Calculated properties

Calculations on hole transport in Cu2HgGeTeS3 in #8 with r²SCAN+SOC (remark: The undoped crystal's own electrons and holes change the coefficient by 10 μV/K or more up to 10¹⁸ per cm³ at 300 K, up to 10¹⁹ at 600 K and up to 10²⁰ at 900 K, and the second set's often at heavier doping and lower temperature too. Those values, of which some even have their sign reversed, hang on the gap, and on giving electrons and holes the same relaxation time. r2SCAN usually makes a gap too narrow. HSE06 gives these bands a gap of 0.80 eV) yield a thermoelectric power (TEP) at 600 K with doping of 1e+18 per cubic centimetre of -107 μV/K, a thermoelectric power (TEP) at 600 K with doping of 1e+19 per cubic centimetre of 184 μV/K, a thermoelectric power (TEP) at 600 K with doping of 1e+20 per cubic centimetre of 290 μV/K and a thermoelectric power (TEP) at 600 K with doping of 1e+21 per cubic centimetre of 129 μV/K.

With PBEsol, we obtain for the (101) surface of strontium cobalt antimonide (SrCo2Sb2) in #139 (4.0 Å thin film) an electronic density of states near the Fermi level (within about 0.2 eV) of 1.020 states/eV per atom, a degree of spin polarisation around EF of 10.97 % and a largest local magnetic moment (spin contribution) of 0.757 μ_B.

Experiment gives AlAsO4 (P3121) a formation enthalpy of -1431.1 kJ/mol, or -2.4721 eV/atom (298.15 K). With HSE06, we obtain for AlAsO4 in Fd-3m a ΔEf of -1.80 eV/atom.

Calculations on the Ca-La-Cu-Sn compound CaLaCuSn in #216 with r²SCAN yield a Re εr at 633 nm wavelength of 7.9 and an Im(ε) at 633 nm of 17.

With r²SCAN, we obtain for Mg on Hf's site next to Mg on Hf's site in HfZrO4 in Pc (an ordered alloy) (remark: the host may rearrange around Mg_Hf–Mg_Hf(-2)) a metastable E(1−/2−) - E_VBM of 0.37 eV and a metastable E(2−/3−) - E_VBM of 1.29 eV.

With GFN1-xTB (tight binding), we obtain for 3R-NbSe2 (remark: doubtful: it relaxed to a cell whose proportions differ from the given one's by over 8%) an electronic density of states near the Fermi level (within about 0.4 eV) of 1.121 states/eV per atom.

Calculations on C4H6CuN6S2 in P21/c with r²SCAN+rVV10 yield an E above hull of 229 meV per atom, a cohesive energy of the solid of 4.40 eV/atom and a mass density of 2.15 g/cm3.

With rVV10, we obtain for lutetium lead iodide (Lu2PbI2) in #166 (remark: doubtful: the gap is so narrow that the bands may be crossed or inverted) a calculated smallest valence-to-conduction band gap at the same k-point of 0.601 eV.

Calculations on a W-site vacancy in wolframite-type ZnWO4 with HSE06 yield an E(3−/6−) - E_VBM of 3.50 eV and an E_CBM - E(3−/6−) of 0.88 eV.

Calculations on a Cl-on-O substitution in strontium oxide (SrO2) in #15 (in equilibrium with the host's decomposition products) with r²SCAN with HSE06 band edges yield a defect formation energy at the valence band maximum (q = 0) of 2.22 eV and a defect formation energy at the valence band maximum (q = -1) of 4.36 eV.

Calculations on a Cu-on-Hf substitution in melt-quenched amorphous Al25Hf12.5O62.5 (at.%) with HSE06 (remark: this method missed its lab check; a learned potential made the glass) yield a standard deviation over sites of the vertical charge transition level above the VBM, charge -1 to -2 of 0.35 eV, a standard deviation over sites of the vertical charge transition level above the VBM, charge -2 to -1 of 0.44 eV and a standard deviation over sites of the vertical charge transition level above the VBM, charge -3 to -2 of 1.03 eV.

With r²SCAN+U, we obtain for VB2O4 in C2/c a maximum phonon frequency of 1216 1/cm, a highest long-wavelength LO phonon frequency ωLO of 1200 1/cm, a phonon band center of 619 1/cm, a Debye temperature from the mean phonon frequency of 1188 K, a width of the widest forbidden frequency range between phonon bands of 0 1/cm and a vibrational zero-point energy of 115.2 meV per atom.

Calculations on a Ba-site vacancy in RbBaScSi3O9 in #14 (Δμ at the growth limit of lowest defect ΔHf) with r²SCAN with HSE06 band edges (remark: further charges may be stable) yield a defect formation energy at the valence band maximum (q = -1) of 4.54 eV and a defect formation energy at the valence band maximum (q = -2) of 6.58 eV.

Calculations on the 193Ir Mössbauer spectrum of MgIr4Zn8 in I4/mmm with r²SCAN yield a δ(Ir) relative to metallic Ir of -0.38 mm/s.

Calculations on a neutral C-site vacancy in CaLa2CBi in #123 (30-atom supercell, referenced to the pure elements) with r²SCAN+SOC (remark: doubtful: it includes the strain energy of another functional's geometry) yield a ΔEf of 1.21 eV.

Calculations on CeSn2S4 in Cmcm with r²SCAN yield a calculated electronic band gap of 0.00 eV.

With r²SCAN+rVV10, we obtain for C24H20Mn3N10O10 in #2 a volume per atom of 10.1 A^3/atom.

With r²SCAN, we obtain for the 193Ir Mössbauer spectrum of NiIr6Ga5 in Immm a mean isomer shift δ with respect to metallic iridium of -1.16 mm/s.

With r²SCAN, we obtain for ruthenium aluminum boride (Ru3Al2B2) in #65 (remark: without LO-TO splitting) an ω_max(Γ) of 799 1/cm.

Calculations on scandium zirconium copper oxide (Sc2ZrCuO) in #123 with r²SCAN yield a reflectivity for light of wavelength 450 nm of 56 %, a reflectivity for light of wavelength 550 nm of 48 %, a reflectivity for light of wavelength 633 nm of 52 % and a reflectivity for light of wavelength 650 nm of 52 %.

With r²SCAN, we obtain for C3Si5 in Pmm2 a volume per atom of 13.0 A^3/atom.

With PBEsol, we obtain for the Mn-Co-Fe-Al compound MnCoFe2Al8 in #123 (1/1 superlattice) a bulk modulus B of 153 GPa.

Calculations on the Mg-Y-Ru compound Mg2YRu2 in #139 with r²SCAN yield a volume per atom of 20.1 A^3/atom.

With r²SCAN, we obtain for Zr10Ta7C16O2 in #164 a mass density of 9.37 g/cm3, a decomposition energy ΔEd (compound minus competing phases) of 35 meV per atom, a cohesive energy of the solid of 7.98 eV/atom and a DOS(EF) of 0.24 per eV per atom.

With PBE+D3, we obtain for Li2WO3(TeO3) in #14 a calculated min. direct gap of 3.48 eV.

With r²SCAN, we obtain for MnRh4CuIn2 in P4/mmm a Vzz(Cu) of 0.11 ×10²¹ V/m², a η of the EFG at Cu of 0.43, a magnitude of CQ(Cu) of 0.579 MHz and a highest nuclear quadrupole resonance frequency of copper of 0.299 MHz.

With r²SCAN, we obtain for a neutral O-site vacancy in MgGeO3 in #161 a ΔM_tot per vacancy of 0.00 μ_B.

With r²SCAN, we obtain for a randomly substituted solid solution of RuSi0.733Sc0.267 in #221 a heat of mixing of -113.4 meV per atom, a regular solution parameter Ω of -1.159 eV per shared site, a mass density of 8.38 g/cm3 and an excess volume relative to Vegard's law of -0.7 %.

With HSE06, we obtain for holes trapped by the film itself in melt-quenched amorphous Y40O60 (at.%) (site average) (remark: this method failed its lab check; a learned potential made the glass) an effective Hubbard U in charge state +1 of -0.65 eV.

With r²SCAN, we obtain for the Ba-Au-In compound Ba5Au4In in #123 a wavelength at the reflectance minimum of 400 nm and a dip reflectance of 15 %.

With r²SCAN, we obtain for hcp Gd in #194 an absorptive part of the interband relative permittivity at 3 eV of 12 and an absorptive part of the interband relative permittivity at 5 eV of 4.5.

Calculations on potassium palladium selenide (K2PdSe2) in #71 with r²SCAN+rVV10 shifted to the HSE06 gap yield an a-axis refractive index at 589 nm of 3.29, a nb(589 nm) of 2.80 and a refractive index along the c axis at 589 nm of 2.06.